When rhombohedral zirconium vanadium selenide (Zr$_3$VSe$_6$) (R-3) is calculated with HSE06, the theoretical E$_{gap}$ is 0.0 eV. When tetragonal copper iron indium selenide (CuFe$_2$InSe$_4$) (I-42m) is calculated with HSE06, the theoretical E$_{gap}$ is 1.7 eV. When monoclinic sodium cerium protactinium sulfide (Na$_3$Ce$_2$PaS$_6$) (C2/m) is calculated with HSE06, the theoretical E$_{gap}$ is 0.0 eV. When tetragonal Eu2UF8 (I4/mmm) is calculated with HSE06, the theoretical E$_{gap}$ is 0.1 eV.